Simulation summary

| Crystal | Symmetry | Case | Functional | Result |
|---|---|---|---|---|
| MgBe₂N₂ | P3̄m1, no. 164 | temperature: 300, carriers: holes, doping: 19 | r2SCAN's bands with HSE06's correction to the gap (with spin-orbit coupling) | bandgap calculated with spin–orbit coupling (SOC) 5.41 eV |
| Ta₄WC₅ | I4/m, no. 87 | uniaxial strain ∥ [001]: +3% | PBE | calculated band gap 0.0 eV |